DFT results

Crystal	Space group	Functional	Result	measured
tetragonal MgZr2Pd2	#127	r²SCAN	shear modulus 42.3 GPa; Young's modulus 114 GPa; Poisson ratio 0.35; density 7.20 g/cm³; hydrostatic bulk modulus 123 GPa; universal anisotropy index 0.41	-
trigonal Sr3Ni2Zn2P4	#164	r²SCAN	shear modulus 46.6 GPa; Young's modulus 117 GPa; Poisson ratio 0.25; density 4.78 g/cm³; hydrostatic bulk modulus 77.3 GPa; universal anisotropy index 0.15	-
monoclinic CaAu2(SO4)4	#12	r²SCAN	shear modulus 18.4 GPa; Young's modulus 45.6 GPa; Poisson ratio 0.24; density 4.12 g/cm³; hydrostatic bulk modulus 23.3 GPa; universal anisotropy index 2.4	-
tetragonal ScPt2In7	#139	r²SCAN	shear modulus 35.2 GPa; Young's modulus 92.9 GPa; Poisson ratio 0.32; density 9.29 g/cm³; hydrostatic bulk modulus 86.6 GPa; universal anisotropy index 0.09	-
Sc2ZrAlC	P4/mmm	r²SCAN	shear modulus 96.1 GPa; Young's modulus 227 GPa; Poisson ratio 0.18; density 4.02 g/cm³; hydrostatic bulk modulus 118 GPa; universal anisotropy index 0.09	-
trigonal EuMn2P2	#164	r²SCAN	shear modulus 49.6 GPa; Young's modulus 117 GPa; Poisson ratio 0.18; density 5.40 g/cm³; hydrostatic bulk modulus 60.7 GPa; universal anisotropy index 0.25	-
tetragonal LaNiAs2	#119	r²SCAN	shear modulus 60.0 GPa; Young's modulus 150 GPa; Poisson ratio 0.25; density 7.03 g/cm³; hydrostatic bulk modulus 99.1 GPa; universal anisotropy index 0.12	-
orthorhombic Eu2Ge	#62	r²SCAN	shear modulus 16.5 GPa; Young's modulus 42.5 GPa; Poisson ratio 0.29; density 6.99 g/cm³; hydrostatic bulk modulus 31.9 GPa; universal anisotropy index 1.4	-
alpha-BeO	-	r²SCAN	shear modulus 167 GPa; Young's modulus 402 GPa	shear modulus 159.2 GPa, Young's modulus 310 GPa (wurtzite, ceramic, 298 K)
tetragonal Sr2Rh3ZnGa4	#115	r²SCAN	shear modulus 25.1 GPa; Young's modulus 69.1 GPa; Poisson ratio 0.38; density 7.14 g/cm³; hydrostatic bulk modulus 92.2 GPa; universal anisotropy index 1.1	-
triclinic TiPN3	#2	r²SCAN	shear modulus 145 GPa; Young's modulus 360 GPa; Poisson ratio 0.24; density 4.09 g/cm³; hydrostatic bulk modulus 228 GPa; universal anisotropy index 0.40	-
LaMnGa6	P4/mmm	r²SCAN	shear modulus 21.3 GPa; Young's modulus 58.3 GPa; Poisson ratio 0.37; density 6.70 g/cm³; hydrostatic bulk modulus 74.3 GPa	-
Ba3Au4Zn7	C2/m	r²SCAN	shear modulus 17.2 GPa; Young's modulus 45.8 GPa; Poisson ratio 0.33; density 8.53 g/cm³; hydrostatic bulk modulus 39.6 GPa; universal anisotropy index 1.9	-
ScMg3Pd4BiTe3	P-43m	r2SCAN+rVV10	shear modulus 31 GPa; Young's modulus 83 GPa	-
Cs2KBiF6	Fm-3m	r²SCAN	shear modulus 15.1 GPa; Young's modulus 39.4 GPa; Poisson ratio 0.30; density 4.73 g/cm³; hydrostatic bulk modulus 32.6 GPa; universal anisotropy index 1.6	-
Rb2GeF6	P63mc	r²SCAN	shear modulus 12.4 GPa; Young's modulus 31.9 GPa; Poisson ratio 0.29; density 4.06 g/cm³; hydrostatic bulk modulus 25.2 GPa; universal anisotropy index 0.01	-
BaAl2Ge2O8	C2/c	r²SCAN	shear modulus 31.2 GPa; Young's modulus 82.9 GPa; Poisson ratio 0.33; density 3.89 g/cm³; hydrostatic bulk modulus 79.2 GPa; universal anisotropy index 0.81	-
Y6Pt2Te3Se	C2/m	r2SCAN+rVV10	shear modulus 32.7 GPa; Young's modulus 84.9 GPa; Poisson ratio 0.30; density 7.12 g/cm³; hydrostatic bulk modulus 69.3 GPa; universal anisotropy index 0.66	-
Sm2FeGe4	Amm2	GGA-PBEsol	shear modulus 54 GPa; Young's modulus 135 GPa	-
rhombohedral AgMn3Sn2S8	#160	r²SCAN	shear modulus 17.5 GPa; Young's modulus 48.4 GPa; Poisson ratio 0.38; density 4.31 g/cm³; hydrostatic bulk modulus 68.4 GPa; universal anisotropy index 2.9	-
Sc2Mn2Ga2C	C2/m	r²SCAN	shear modulus 67.3 GPa; Young's modulus 162 GPa; Poisson ratio 0.21; density 5.35 g/cm³; hydrostatic bulk modulus 91.6 GPa; universal anisotropy index 0.42	-
hexagonal ZnAl4ON4	#186	r²SCAN	shear modulus 110 GPa; Young's modulus 278 GPa	-
hexagonal SrAl12O19	#186	r²SCAN	shear modulus 126 GPa; Young's modulus 314 GPa; Poisson ratio 0.25; density 4.02 g/cm³; hydrostatic bulk modulus 201 GPa; universal anisotropy index 0.15	-
tetragonal ThNi2Si2	#139	r²SCAN	shear modulus 82 GPa; Young's modulus 210 GPa	-
Zr2NbC3	Immm	r²SCAN	shear modulus 192 GPa; Young's modulus 461 GPa	-
Ta2Nb5Pt	I4/mmm	r²SCAN	shear modulus 74.3 GPa; Young's modulus 199 GPa; Poisson ratio 0.34; density 12.1 g/cm³; hydrostatic bulk modulus 203 GPa; universal anisotropy index 0.02	-
V6Ge2B	P-62m	r²SCAN	shear modulus 110 GPa; Young's modulus 272 GPa; Poisson ratio 0.24; density 6.68 g/cm³; hydrostatic bulk modulus 170 GPa; universal anisotropy index 0.03	-
Hg2Ru2O7	Fd-3m	r²SCAN	shear modulus 83 GPa; Young's modulus 216 GPa	-
triclinic C18H36La2O18S6	#2	r2SCAN+rVV10	shear modulus 10.9 GPa; Young's modulus 28.7 GPa; Poisson ratio 0.31; density 2.14 g/cm³; hydrostatic bulk modulus 22.7 GPa; universal anisotropy index 2.4	-
tetragonal YTc2Si2	#139	r2SCAN+rVV10	shear modulus 35 GPa; Young's modulus 98 GPa	-
orthorhombic Na3AlAs2	#72	r²SCAN	shear modulus 15 GPa; Young's modulus 38 GPa	-
SiBPN4	R3	r²SCAN	shear modulus 94.6 GPa; Young's modulus 248 GPa; Poisson ratio 0.31; density 2.55 g/cm³; hydrostatic bulk modulus 221 GPa; universal anisotropy index 3.1	-